Simulation summary

ordered Si₀.₅Ge₀.₂₅Sn₀.₂₅ (P2/m), +1.5% biaxial strain in (010), no Poisson relaxation | r²SCAN | mean distance to the nearest neighbour: 2.484 Å | shortest distance from Ge to its first shell of neighbours: 2.446 Å | longest distance from Ge to its first shell of neighbours: 2.583 Å
InWN₃ (Pmc2₁), +3% biaxial strain in (001), no Poisson relaxation | GGA-PBEsol | mean distance to the nearest neighbour: 1.954 Å | shortest distance from N to its first shell of neighbours: 1.819 Å | longest distance from N to its first shell of neighbours: 2.000 Å
Ba₂Pd₆GeAs (R-3m), (11-20) facet, 10.0 Å thick film | r²SCAN | mean distance to the nearest neighbour: 2.607 Å | distance between the film's outermost nuclei: 9.223 Å | shortest distance between two atoms: 2.424 Å
ordered MgMnS₁.₅Se₀.₅ (R3m), in the unit cell of Mg₂Cd₂S₃Se | HSE | mean distance to the nearest neighbour: 2.505 Å | mean distance from the Mn site to its 4 nearest neighbours: 2.534 Å
Ba₃Sb₂ (P-3m1), in the unit cell of Ba₃Bi₂ | r²SCAN | mean distance to the nearest neighbour: 3.588 Å | mean distance from the Sb site to its 8 nearest neighbours: 3.699 Å
Pb₃CdSSe₃ (P4mm), -1% (001) biaxial strain | r²SCAN (remark: doubtful: the k-mesh, or the interpolation on it, may be too coarse) | mean distance to the nearest neighbour: 2.891 Å | shortest distance from Cd to its first shell of neighbours: 2.740 Å
VW₂GeSi₅ (Fmm2), (100) facet, 4.5 Å thick film | GGA-PBEsol | mean distance to the nearest neighbour: 2.491 Å | distance between the film's outermost nuclei: 2.896 Å | shortest distance between two atoms: 2.426 Å
SrIrO4 (C2/c), (001) surface, 10.2 Å film | r²SCAN | mean distance to the nearest neighbour: 1.958 Å | distance between the film's outermost nuclei: 10.12 Å | shortest distance between two atoms: 1.733 Å
YCuSe₂ (P2/m), in the unit cell of YCuS₂ | r²SCAN | mean distance to the nearest neighbour: 2.461 Å | mean distance from the Se site to its 2 nearest neighbours: 2.367 Å
stannite Cu2CdSnS4 (I-42m), +1% uniaxial strain along [110], other dimensions held | HSE | mean distance to the nearest neighbour: 2.385 Å | shortest distance from Sn to its first shell of neighbours: 2.419 Å | longest distance from Sn to its first shell of neighbours: 2.422 Å
Sn₂SbSe₄ (Fdd2), (100) facet, 3.5 Å thick film | r²SCAN | mean distance to the nearest neighbour: 2.642 Å | distance between the film's outermost nuclei: 2.910 Å | shortest distance between two atoms: 2.555 Å
LaRu₂SiAs (I4mm), +1% biaxial strain in (001), no Poisson relaxation | r²SCAN | mean distance to the nearest neighbour: 2.581 Å | shortest distance from Si to its first shell of neighbours: 2.380 Å | longest distance from Si to its first shell of neighbours: 2.380 Å
MgRh₂Bi₄ (R-3m), (10-11) facet, 7.7 Å thick film | r²SCAN | mean distance to the nearest neighbour: 2.784 Å | distance between the film's outermost nuclei: 6.674 Å | shortest distance between two atoms: 2.735 Å
IrNi₂ (I4/mmm), (001) facet, 15.4 Å thick film | r²SCAN | mean distance to the nearest neighbour: 2.488 Å | distance between the film's outermost nuclei: 13.59 Å | shortest distance between two atoms: 2.465 Å
Sc2HfIr3 (P4/mmm), (110) surface, 6.6 Å film | r²SCAN | mean distance to the nearest neighbour: 2.732 Å | distance between the film's outermost nuclei: 4.674 Å | shortest distance between two atoms: 2.662 Å
VS₂ (P-6m2), in the unit cell of MoS₂ | r2SCAN+D3(BJ) | mean distance to the nearest neighbour: 2.354 Å | mean distance from the V site to its 6 nearest neighbours: 2.354 Å
TaW₃Mo₄ (Pmmm), in the unit cell of TaV₃Mo₄ | r²SCAN | mean distance to the nearest neighbour: 2.666 Å | mean distance from the W site to its first shell of neighbours: 2.822 Å
BaAl₂C₂ (P-3m1), in the unit cell of SrAl₂C₂ | r²SCAN | mean distance to the nearest neighbour: 2.221 Å | mean distance from the Ba site to its 18 nearest neighbours: 3.203 Å
Ti₃NbC₂N₂ (R3m), (11-20) facet, 7.6 Å thick film | r²SCAN | mean distance to the nearest neighbour: 2.046 Å | distance between the film's outermost nuclei: 6.287 Å | shortest distance between two atoms: 1.939 Å
Ti₅Al₃ (I4/mcm), in the unit cell of Zr₅Al₃ | r²SCAN | mean distance to the nearest neighbour: 2.859 Å | mean distance from the Ti site to its first shell of neighbours: 3.218 Å
BaPbCdO₂Cl₂ (Cm), in the unit cell of SrPbCdO₂Cl₂ | r²SCAN | mean distance to the nearest neighbour: 2.377 Å
Al2S2ClBr (Cm), +2.4% biaxial strain in the (010) plane, other dimensions held | HSE06+D3 | mean distance to the nearest neighbour: 2.207 Å | shortest distance from Br to its first shell of neighbours: 2.241 Å | longest distance from Br to its first shell of neighbours: 2.241 Å
2H-AgAlO₂, under +3.38% shear between [11-20] and [0001] | r²SCAN | mean distance to the nearest neighbour: 1.965 Å | shortest distance from Ag to its first shell of neighbours: 2.111 Å | longest distance from Ag to its first shell of neighbours: 2.111 Å
Y₅ScGa₂O₂ (Amm2), under +1.5% shear between [010] and [100] | r²SCAN | mean distance to the nearest neighbour: 2.490 Å | shortest distance from Y to its first shell of neighbours: 2.424 Å | longest distance from Y to its first shell of neighbours: 2.487 Å